We ran PBEsol, harmonic, at constant volume on trigonal MgAl₂Ge₂ in P3̄m1 (element: Ge) and found that its harmonic Cv(298 K) from PBEsol is 115.0 J/(mol K).
When tetragonal BaCu₂O₂ in I4₁/amd is calculated with PBEsol, harmonic, at constant volume, the harmonic Cv(298 K) from PBEsol is 107.0 J/(mol K).
When tetragonal NbSiSb in P4/nmm (element: Sb) is calculated with PBEsol, harmonic, at constant volume, the harmonic Cv(298 K) from PBEsol is 67.2 J/(mol K).
When cubic LiMgPdAl in F4̄3m is calculated with PBEsol, harmonic, at constant volume, the harmonic Cv(298 K) from PBEsol is 88.4 J/(mol K).
We ran PBEsol, harmonic, at constant volume on β1-NiZn and found that its harmonic Cv(298 K) from PBEsol is 46.6 J/(mol K).
We ran PBEsol, harmonic, at constant volume on hexagonal Mg₂CdZn₃ in P6₃/mmc and found that its harmonic Cv(298 K) from PBEsol is 143.4 J/(mol K).
When tetragonal BaSmCu₂O₅ in P4/mmm is calculated with PBEsol, harmonic, at constant volume, the harmonic Cv(298 K) from PBEsol is 191.7 J/(mol K).
We ran PBEsol, harmonic, at constant volume on ThTe in Pm-3m and found that its harmonic Cv(298 K) from PBEsol is 48.8 J/(mol K).
We ran PBEsol, harmonic, at constant volume on monoclinic Zn₂AlSbN₄ in Pc and found that its harmonic Cv(298 K) from PBEsol is 144.0 J/(mol K).
When tetragonal TiSiSe in P4/nmm is calculated with PBEsol, harmonic, at constant volume, the harmonic Cv(298 K) from PBEsol is 66.0 J/(mol K).
We ran PBEsol, harmonic, at constant volume on rhombohedral ScTiN₂ in R3̄m and found that its harmonic Cv(298 K) from PBEsol is 73.2 J/(mol K).
When cubic PdSiSe in P2₁3 is calculated with PBEsol, harmonic, at constant volume, the harmonic Cv(298 K) from PBEsol is 67.5 J/(mol K).
When TaRuGe in Pnma (element: Ge) is calculated with PBEsol, harmonic, at constant volume, the harmonic Cv(298 K) from PBEsol is 69.9 J/(mol K).
We ran PBEsol, harmonic, at constant volume on tetragonal Ti₂MoGe₂ in P4/mbm (element: Ge) and found that its harmonic Cv(298 K) from PBEsol is 113.0 J/(mol K).
We ran PBEsol, harmonic, at constant volume on cubic RbKBr₂ in Fm3̄m and found that its harmonic Cv(298 K) from PBEsol is 98.8 J/(mol K).
We ran PBEsol, harmonic, at constant volume on tetragonal LiLaSbAs in P4/nmm and found that its harmonic Cv(298 K) from PBEsol is 92.4 J/(mol K).
We ran PBEsol, harmonic, at constant volume on orthorhombic NaAlSeS in Ima2 (element: Na) and found that its harmonic Cv(298 K) from PBEsol is 90.8 J/(mol K).
We ran PBEsol, harmonic, at constant volume on cubic RhIrAl₂ in Fm3̄m and found that its harmonic Cv(298 K) from PBEsol is 88.8 J/(mol K).
We ran PBEsol, harmonic, at constant volume on rhombohedral CaZrN₂ in R3̄m and found that its harmonic Cv(298 K) from PBEsol is 79.2 J/(mol K).
We ran PBEsol, harmonic, at constant volume on tetragonal NaSmNiO₄ in I4mm and found that its harmonic Cv(298 K) from PBEsol is 141.4 J/(mol K).
We ran PBEsol, harmonic, at constant volume on trigonal Tl₂Cd₃Te₄ in P3̄m1 (element: Tl) and found that its harmonic Cv(298 K) from PBEsol is 221.4 J/(mol K).
When orthorhombic TaNbSn in Cmcm (element: Sn) is calculated with PBEsol, harmonic, at constant volume, the harmonic Cv(298 K) from PBEsol is 71.4 J/(mol K).
We ran PBEsol, harmonic, at constant volume on cubic CaMgIn₆ in Fm3̄m and found that its harmonic Cv(298 K) from PBEsol is 195.2 J/(mol K).
When ZrGe in Fm-3m (element: Ge) is calculated with PBEsol, harmonic, at constant volume, the harmonic Cv(298 K) from PBEsol is 46.6 J/(mol K).
We ran PBEsol, harmonic, at constant volume on chalcopyrite-type CuPN₂ and found that its harmonic Cv(298 K) from PBEsol is 64.4 J/(mol K).
When tetragonal GaZr₂GeTe₂ in P4̄m2 is calculated with PBEsol, harmonic, at constant volume, the harmonic Cv(298 K) from PBEsol is 142.8 J/(mol K).
When Co4Be3P in P4/mmm is calculated with PBEsol, harmonic, at constant volume, the harmonic Cv(298 K) from PBEsol is 155.2 J/(mol K).
When WNiB2 in Pnma (element: Ni) is calculated with PBEsol, harmonic, at constant volume, the harmonic Cv(298 K) from PBEsol is 72.0 J/(mol K).